orthorhombic Cd2ZnSe3 (#36) by HSE06+D3 => E_form -0.73 eV/atom
triclinic AgScCr2O8·2H2O (#2) by DFT (r2SCAN) => bulk elastic modulus 52 GPa
PdSn (Pnma), -0.75% uniaxial strain along [100] by DFT (r2SCAN) => longest Sn bond length in the first coordination shell 2.821 Å, average Poisson strain 0.339 %
monoclinic C5H12AlN (#14) by r2SCAN+rVV10 => electron effective mass mn* (density of states) 2.8 m0, electron effective density of states (Nc) at 300 K 1.2e+20 cm^-3, ΔE to next CB 0.00 eV, mh 2.0 m0, density of states effective mass of holes 2.2 m0, VB effective density of states at 300 K 8e+19 cm^-3
RbInBr3 (Imm2) by DD-RSH-CAM => calculated energy gap 5.19 eV
monoclinic Cs2Hf2Te5 (#12) by r2SCAN+rVV10 => net spin moment 0.00 Bohr magnetons per atom
monoclinic BaAs2 (#7), Te substitutional on As, site 2a at 0.9 0.35 0.71 by r2SCAN+rVV10 with HSE06 band edges => trap level Et − Ev (+1/0) 0.58 eV, trap depth Ec − Et (+1/0) 0.25 eV, trap level Et − Ev (0/-1) 0.62 eV, trap depth Ec − Et (0/-1) 0.21 eV
orthorhombic ordered HgSe0.5Te0.5 (#59) by sX-LDA => calculated energy gap 0.00 eV